Pd<sub>8</sub>Al<sub>21</sub> in I4<sub>1</sub>/a, inner-shell 2p electrons of Al atoms, reference: aluminium, in space group 225
functional: DFT-r2SCAN
binding energy relative to the Fermi level: 72.93 eV
BE shift: 0.23 eV
core-level shift excluding final-state screening: 0.12 eV
core-level shift due to final-state effects: 0.11 eV

ZrCu<sub>2</sub>Zn<sub>20</sub> in Fd-3m, inner-shell 2p electrons of Cu atoms, reference: copper, in space group 225
functional: DFT-r2SCAN
binding energy relative to the Fermi level: 933.79 eV
BE shift: 1.09 eV
core-level shift excluding final-state screening: 1.12 eV
core-level shift due to final-state effects: -0.03 eV

Mo2N in I41/amd, Mo 3d core level, reference: molybdenum, in space group 229
functional: DFT-r2SCAN
binding energy relative to the Fermi level: 228.22 eV
BE shift: 0.32 eV
core-level shift excluding final-state screening: 0.57 eV
core-level shift due to final-state effects: -0.26 eV

YRh2Si2 in I4/mmm, Si 2p3/2 core level
functional: DFT-HSE06
binding energy relative to the Fermi level: 99.16 eV

Ti<sub>4</sub>GeSi<sub>3</sub> in P2<sub>1</sub>/m, inner-shell 2p electrons of Ti atoms, reference: titanium, in space group 194
functional: DFT-r2SCAN
binding energy relative to the Fermi level: 453.97 eV
BE shift: 0.17 eV
core-level shift excluding final-state screening: 0.10 eV
core-level shift due to final-state effects: 0.07 eV

L12 Ni3Ge in Pm-3m, Ni 2p core level, reference: NiAl, in space group 221
functional: DFT-r2SCAN
binding energy relative to the Fermi level: 852.28 eV
BE shift: -0.52 eV
core-level shift excluding final-state screening: -0.25 eV
core-level shift due to final-state effects: -0.27 eV

Y3Pd5 in Cmcm, Y 3d core level, reference: yttrium, in space group 194
functional: DFT-r2SCAN
binding energy relative to the Fermi level: 156.24 eV
BE shift: 0.44 eV
core-level shift excluding final-state screening: 0.00 eV
core-level shift due to final-state effects: 0.44 eV

Yb<sub>3</sub>Pt<sub>3</sub>TlPb<sub>2</sub> in Amm2, inner-shell 4f electrons of Pb atoms, reference: lead, in space group 225
functional: DFT-r2SCAN
binding energy relative to the Fermi level: 136.58 eV
BE shift: -0.32 eV
core-level shift excluding final-state screening: -0.27 eV
core-level shift due to final-state effects: -0.04 eV

Chevrel-phase YMo<sub>6</sub>S<sub>8</sub> in R-3, inner-shell 2p3/2 electrons of S atoms
functional: DFT-HSE06
binding energy relative to the Fermi level: 161.10 eV

CaNi2Si2 in I4/mmm, Ni 2p3/2 core level
functional: DFT-HSE06
binding energy relative to the Fermi level: 850.57 eV

Ca<sub>2</sub>PtGe<sub>3</sub> in P6/mmm, inner-shell 4f electrons of Pt atoms, reference: platinum, in space group 225
functional: DFT-r2SCAN
binding energy relative to the Fermi level: 71.74 eV
BE shift: 0.67 eV
core-level shift excluding final-state screening: -0.18 eV
core-level shift due to final-state effects: 0.85 eV